Calculated properties

Calculations on AgPdO(PO4) (space group P-1, triclinic) with r²SCAN yield a calculated band gap of 0.26 eV.
Calculations on Mo2Fe3Ge (space group R-3m, rhombohedral) with r²SCAN yield an EFG V_zz (Mo) of -4.57 ×10²¹ V/m², an EFG asymmetry (Mo) of 0.00, a magnitude of the Mo quadrupole coupling constant of 2.43 MHz, a highest nuclear quadrupole resonance frequency of molybdenum of 0.729 MHz, an EFG V_zz (Fe) of -5.30 ×10²¹ V/m² and an EFG asymmetry (Fe) of 0.92.